Formula	Functional	Remark	Result
trigonal Hf2N2S(0001)/monoclinic Te2O5(10-1) heterojunction, fit 2	r²SCAN+rVV10 with HSE06 band edges	-	VBO (Hf2N2S − Te2O5) 2.03 eV; CBO (Hf2N2S − Te2O5) 0.443 eV
orthorhombic Sb2Se3(100)/tetragonal AlInAs2(100) [zincblende (110)] heterojunction	r²SCAN+rVV10 with HSE06 band edges	-	VBO (Sb2Se3 − AlInAs2) -0.80 eV; CBO (Sb2Se3 − AlInAs2) -0.86 eV
chalcopyrite CuAlTe2(001)/tetragonal AlInAs2(001) [zincblende (100)] heterojunction, fit 4	r²SCAN+rVV10	not checked against measurements	VBO (CuAlTe2 − AlInAs2) 0.77 eV; CBO (CuAlTe2 − AlInAs2) 1.20 eV
cubic BP(110)/orthorhombic Ca3SiO(001) heterojunction	r²SCAN+rVV10 with HSE06 band edges	-	VBO (BP − Ca3SiO) -1.65 eV; CBO (BP − Ca3SiO) -0.25 eV
cubic LiCl(100)/orthorhombic Si2N2O(110) heterojunction	r²SCAN+rVV10 with HSE06 band edges	-	VBO (LiCl − Si2N2O) -0.932 eV; CBO (LiCl − Si2N2O) 0.310 eV
tetragonal HgCdTe2(100) [zincblende (110)]/tetragonal Zn3P2(100) heterojunction	r²SCAN+rVV10 with HSE06 band edges	-	VBO (HgCdTe2 − Zn3P2) -0.33 eV; CBO (HgCdTe2 − Zn3P2) -1.07 eV
tetragonal SnO2(110)/hexagonal CdSe(10-10) heterojunction	r²SCAN+rVV10 with HSE06 band edges	-	VBO (SnO2 − CdSe) -1.93 eV; CBO (SnO2 − CdSe) -0.54 eV
cubic CaS(100)/monoclinic Al2O3(100) heterojunction	r²SCAN+rVV10 with HSE06 band edges	-	VBO (CaS − Al2O3) 2.76 eV; CBO (CaS − Al2O3) -0.481 eV